Computed values

Calculations on orthorhombic tridymite (silica) (space group C2221) with PBE yield a cell volume V (24 atoms) of 377.4 Å³.

Calculations on VMo2Mn (space group F-43m) with HSE06 yield a unit cell volume of 216.9 Å³ and a number of atoms in the cell of 16.

With r2SCAN, we obtain for CaWO4 (space group I41/a) a volume of the unit cell of 314.1 Å³ and a number of formula units Z of 4.

With LDA, we obtain for CdGaS2Cl (space group P2/m) a unit cell volume of 108.8 Å³ and a number of atoms in the cell of 5.

Calculations on YZn2Ge2 (space group Cmcm) with PBEsol yield a volume of the conventional unit cell (20 atoms) of 354.1 Å³.

With HISS, we obtain for TiSi2Se6 (space group P-31m) a unit-cell volume (Z = 1) of 180.5 Å³.

Calculations on MAX-phase chromium aluminum carbide with PBE yield a cell volume V of 88.76 Å³ and a number of formula units Z of 2.

Calculations on HfSn2 (space group Cmcm) with PBEsol yield a volume of the conventional unit cell of 264.9 Å³, a number of atoms in the cell of 12 and a volume per atom of 22.07 Å³.

Calculations on Pa2Mo3Si4 (space group P21/c) with r2SCAN yield a conventional cell volume of 305.3 Å³, a number of atoms in the cell of 18 and a volume per atom of 16.96 Å³.

With PBEsol, we obtain for LuNi2Ga2 (space group I4/mmm) a unit cell volume of 153.3 Å³, a number of atoms in the cell of 10 and a volume per atom of 15.33 Å³.

With PET-MAD-S 1.6+D3(BJ) (machine-learned potential), we obtain for Fr3HBrCl (space group C2/m) a volume of the unit cell (Z = 4) of 967.5 Å³.

With PBEsol, we obtain for ordered Ba0.5Sr0.5Hf0.5Zr0.5O3 (space group F-43m) a cell volume V (40 atoms) of 570.4 Å³.

Calculations on Na2Pd3Pb2 (space group R-3m) with r2SCAN yield a volume of the conventional unit cell (hexagonal axes) of 429.9 Å³ and a number of atoms in the cell of 21.

Calculations on Th3Ge2 (space group P4/mbm) with r2SCAN yield a cell volume V (Z = 2) of 266.2 Å³ and a volume per atom of 26.62 Å³.

With r2SCAN, we obtain for Zn2C (space group Fm-3m) a cell volume V of 136.4 Å³, a number of formula units Z of 4 and a volume per atom of 11.37 Å³.

Calculations on Hf5C2 (space group Cm) with r2SCAN yield a conventional cell volume (112 atoms) of 1923 Å³.